PBEsol+DMFT run on BaFe2SbAs (space group I4mm, no. 107), in the BaMn2SbAs lattice finished: Sommerfeld coefficient = 20.575 mJ/(mol K²)
PBEsol+DMFT run on Zr2MoAu (space group Fm-3m), +1% biaxial strain in the (001) plane finished: Sommerfeld coefficient = 8.644 mJ/(mol K²)
PBEsol+DMFT run on TiPd5Si (space group P4/mmm, no. 123) finished: Sommerfeld coefficient = 8.967 mJ/(mol K²)
PBEsol+DMFT run on TiMoSi4 (space group C2/m) finished: Sommerfeld coefficient = 8.958 mJ/(mol K²)
PBEsol+DMFT run on NbW3 (space group P42/mmc, no. 131) finished: Sommerfeld coefficient = 6.680 mJ/(mol K²)
PBEsol+DMFT run on Ta2MnRu (space group Fm-3m, no. 225) finished: Sommerfeld coefficient = 12.920 mJ/(mol K²)
PBEsol+DMFT run on Ti3InN (space group Pm-3m, no. 221) finished: Sommerfeld coefficient = 14.675 mJ/(mol K²)
PBEsol+DMFT run on V5Se2S2 (space group C2/m, no. 12), biaxially strained by +1.2% in the (001) plane finished: Sommerfeld coefficient = 22.311 mJ/(mol K²)
PBEsol+DMFT run on ZrRu4Al3 (space group P4/mmm, no. 123) finished: Sommerfeld coefficient = 16.888 mJ/(mol K²)
PBEsol+DMFT run on Ca4Fe4P4CN3 (space group I4mm, no. 107) finished: Sommerfeld coefficient = 15.33 mJ/(mol K²)
PBEsol+DMFT run on Nb3C2 (space group R-3c, no. 167) finished: Sommerfeld coefficient = 7.930 mJ/(mol K²)
PBEsol+DMFT run on BaIrRhB2 (space group I-4m2, no. 119) finished: Sommerfeld coefficient = 3.055 mJ/(mol K²)
PBEsol+DMFT run on MgMn2P2 (space group P-3m1, no. 164) finished: Sommerfeld coefficient = 45.495 mJ/(mol K²)
PBEsol+DMFT run on VZrPt2S8 (space group P3m1, no. 156), at a pressure of 1 GPa finished: Sommerfeld coefficient = 46.38 mJ/(mol K²)
PBEsol+DMFT run on ScRhGa (space group Pnma, no. 62) finished: Sommerfeld coefficient = 5.178 mJ/(mol K²)
PBEsol+DMFT run on Ti2MnFe (space group P4/mmm, no. 123), (110) surface, slab thickness = 6.2 Å finished: Sommerfeld coefficient = 40.72 mJ/(mol K²)
PBEsol+DMFT run on Z-phase TaCrN (space group P4/nmm, no. 129), (100) surface, slab thickness = 6.0 Å finished: Sommerfeld coefficient = 9.759 mJ/(mol K²)
PBEsol+DMFT run on Ca2CrO4 (space group I4/mmm) finished: Sommerfeld coefficient = 38.535 mJ/(mol K²)
PBEsol+DMFT run on VCrSe2 (space group P-4m2, no. 115) finished: Sommerfeld coefficient = 2.304 mJ/(mol K²)
PBEsol+DMFT run on Nb3Mo2CrN6 (space group C2/m, no. 12) (remark: not the ground state) finished: Sommerfeld coefficient = 20.35 mJ/(mol K²)
PBEsol+DMFT run on SrTiPt2Al (space group I-4m2, no. 119) finished: Sommerfeld coefficient = 15.495 mJ/(mol K²)
PBEsol+DMFT run on TiNb2Pb (space group P42/mmc, no. 131) finished: Sommerfeld coefficient = 22.652 mJ/(mol K²)
PBEsol+DMFT run on Co2Ge (space group P4/nmm, no. 129), (001) surface, slab thickness = 11.7 Å finished: Sommerfeld coefficient = 33.81 mJ/(mol K²)
PBEsol+DMFT run on LiFe2Si (space group Fm-3m, no. 225) finished: Sommerfeld coefficient = 32.676 mJ/(mol K²)